Computed values

| formula | space group | theory | result |
|---|---|---|---|
| tetragonal Fe2Pd9Sb (iron palladium antimonide) | #123 | DFT (r2SCAN) | ΔE_hull 26 meV atom⁻¹; cohesive energy per atom 4.29 eV atom⁻¹; density of states at the Fermi level 0.56 per eV per atom; unrenormalised electronic heat capacity coefficient 15.8 mJ/(mol K²); ρ 10.98 g cm⁻³; formation enthalpy with spin-orbit coupling -0.218 eV atom⁻¹ |
| orthorhombic intermetallic VW3Mo8 | #71 | DFT (r2SCAN) | ΔE_hull 2 meV atom⁻¹; cohesive energy per atom 6.18 eV atom⁻¹; density of states at the Fermi level 0.49 per eV per atom; unrenormalised electronic heat capacity coefficient 13.8 mJ/(mol K²); ρ 12.22 g cm⁻³; formation enthalpy with spin-orbit coupling -0.036 eV atom⁻¹ |
| hexagonal intermetallic CaNi3Al2 | #191 | PBEsol+DMFT | γ_el 6.294 mJ/(mol K²) |
| monoclinic ordered SnSe0.5S0.5 | #11 | r2SCAN+rVV10 | constant-volume heat capacity at 50 K 22.2 J/(mol K); constant-volume heat capacity at 100 K 37.0 J/(mol K); constant-volume heat capacity at 200 K 45.8 J/(mol K); constant-volume heat capacity at 298 K 48.0 J/(mol K); constant-volume heat capacity at 600 K 49.4 J/(mol K); constant-volume heat capacity at 1000 K 49.8 J/(mol K) |